Computed values

When Ac<sub>3</sub>Os intermetallic in P6<sub>3</sub>22, No. 182 is calculated with DFT-r2SCAN, the cell volume is 320.7 Å³ and the number of formula units Z is 2.

When BaSrI<sub>4</sub> (barium strontium iodide) in P2<sub>1</sub>/m, No. 11 is calculated with HSEsol, the cell volume is 535.8 Å³, the number of formula units Z is 2 and the volume per atom is 44.65 Å³.

We ran DFT-r2SCAN on ferroelectric perovskite TiCdO<sub>3</sub> in Pna2<sub>1</sub>, No. 33 and found that its cell volume is 220.8 Å³ and its number of atoms in the cell is 20.

When PtKCsCl<sub>3</sub>Br<sub>3</sub> in R3m, No. 160 is calculated with PET-MAD-S 1.6 (machine-learned potential), the cell volume (hexagonal axes, Z = 3) is 837.9 Å³.

We ran PBE0 on SrSe (strontium selenide) in P6<sub>3</sub>/mmc, No. 194 and found that its cell volume (4 atoms) is 124.7 Å³.

When Pb<sub>2</sub>AlTaO<sub>6</sub> (lead aluminum tantalum oxide) in P4/mmm, No. 123 is calculated with DFT-PBEsol, the cell volume (10 atoms) is 121.7 Å³ and the volume per atom is 12.17 Å³.

When Zr<sub>5</sub>Cu<sub>2</sub>Al intermetallic in I4/mmm, No. 139 is calculated with PET-MAD-S 1.6 (machine-learned potential), the cell volume is 304.1 Å³, the number of atoms in the cell is 16 and the volume per atom is 19.00 Å³.

We ran r2SCAN+rVV10 on KSrRhH<sub>6</sub> (potassium strontium rhodium hydride) in F-43m, No. 216 and found that its cell volume is 453.6 Å³, its number of formula units Z is 4 and its volume per atom is 12.60 Å³.

We ran DFT-r2SCAN on TaSiC<sub>2</sub> in P3m1, No. 156 and found that its cell volume is 98.08 Å³ and its number of formula units Z is 2.

When KCa2BiO5 in Immm is calculated with DFT-HSE06, the cell volume is 276.9 Å³, the number of formula units Z is 2 and the volume per atom is 15.39 Å³.

We ran GFN1-xTB (tight binding) on Al5P3As2 in Imm2 and found that its cell volume is 428.6 Å³ and its number of formula units Z is 2.

We ran DFT-r2SCAN on Pd<sub>5</sub>ZnAl<sub>2</sub> intermetallic in I4/mmm, No. 139 and found that its cell volume (Z = 2) is 229.4 Å³.

When TiTaNb<sub>2</sub>C<sub>4</sub> (titanium tantalum niobium carbide) in I-4m2, No. 119 is calculated with DFT-r2SCAN, the cell volume is 175.3 Å³ and the number of formula units Z is 2.

When CmO in Fm-3m, No. 225 is calculated with HSEsol (remark: not the ground state), the cell volume (8 atoms) is 118.3 Å³ and the volume per atom is 14.79 Å³.

We ran MACE-MPA-0 (machine-learned potential) on B3N2P in Imm2 and found that its cell volume (Z = 2) is 96.93 Å³.

We ran DFT-r2SCAN on LaY<sub>3</sub>Ag<sub>2</sub> intermetallic in P4/mmm, No. 123 and found that its cell volume (6 atoms) is 166.9 Å³.